Calculated properties

When NaGeVSe3 (P21/m) is calculated with r²SCAN+rVV10, the main component Vzz of the EFG tensor at Na is -0.62 ×10²¹ V/m², the η of the EFG at Na is 0.74, the Na NQCC (absolute value) is 1.57 MHz, the maximum sodium nuclear quadrupole resonance (NQR) frequency is 0.852 MHz, the main component Vzz of the EFG tensor at Ge is -8.57 ×10²¹ V/m² and the η of the EFG at Ge is 0.05.